Simulation summary

r²SCAN gives SnGe2O6 in P42/mnm a total spin moment of 0.00 μB/formula unit.
LDA gives FeCo2In in P4/mmm (remark: another spin order may be lower) a total spin moment of 4.88 μB/formula unit.
r²SCAN predicts that monoclinic Fe$_2$Co$_2$Ni$_5$ in C2/m has a total spin moment of 12.69 μB/formula unit.
PBE predicts that trigonal Co$_5$Ag$_6$Cu in P3m1 (remark: another spin order may be lower) has a total spin moment of 8.87 μB/formula unit.
HSE12s predicts that cubic RuPtPdCu in F$\bar{4}$3m (remark: another spin order may be lower) has a total spin moment of 3.58 μB/formula unit.
r²SCAN gives tetragonal B$_2$AsP in P$\bar{4}$m2 a total spin moment of 0.00 μB/formula unit.
r²SCAN gives cubic ZrHg$_3$ in Pm$\bar{3}$m a total spin moment of 0.00 μB/formula unit.
PBE gives tetragonal copper tungsten sulfide in I$\bar{4}$2m a total spin moment of 0.00 μB/formula unit.